First-principles data

Within DFT (r2SCAN), RbCuO (I4/mmm) is found to have a Rb-projected ⟨ω_ph⟩ of 83 cm⁻¹, a Cu-projected ⟨ω_ph⟩ of 174 cm⁻¹ and an O-projected ⟨ω_ph⟩ of 402 cm⁻¹.
Within r2SCAN+rVV10, RbAuS (Cmcm) is found to have a Rb-projected ⟨ω_ph⟩ of 74 cm⁻¹, an Au-projected ⟨ω_ph⟩ of 75 cm⁻¹ and a S-projected ⟨ω_ph⟩ of 246 cm⁻¹.
Within DFT (r2SCAN), Nd3NbO7 (Pnma) is found to have a Nd-projected ⟨ω_ph⟩ of 138 cm⁻¹, a Nb-projected ⟨ω_ph⟩ of 253 cm⁻¹ and an O-projected ⟨ω_ph⟩ of 397 cm⁻¹.
Within DFT (r2SCAN), CaBiO3 (R3) is found to have a Ca-projected ⟨ω_ph⟩ of 224 cm⁻¹, a Bi-projected ⟨ω_ph⟩ of 127 cm⁻¹ and an O-projected ⟨ω_ph⟩ of 369 cm⁻¹.
Eu4As2O (I4/mmm) was studied in r2SCAN+rVV10, where its DOS-weighted average phonon frequency ω_av equals 126 cm⁻¹, its θ_D (from mean phonon frequency) equals 242 K, its largest phonon band gap equals 173 cm⁻¹, its energy of zero-point lattice vibrations equals 23.5 meV atom⁻¹ and its specific heat capacity at constant volume c_V (T = 298 K) equals 0.216 J/g·K.
Within DFT (r2SCAN), Zr6FeTe2 (P-62m) is found to have a Zr-projected ⟨ω_ph⟩ of 147 cm⁻¹, a Fe-projected ⟨ω_ph⟩ of 165 cm⁻¹ and a Te-projected ⟨ω_ph⟩ of 141 cm⁻¹.
Dy3Ni13B2 (P6/mmm) was studied in DFT (r2SCAN), where its Dy-projected ⟨ω_ph⟩ equals 103 cm⁻¹, its Ni-projected ⟨ω_ph⟩ equals 200 cm⁻¹ and its B-projected ⟨ω_ph⟩ equals 527 cm⁻¹.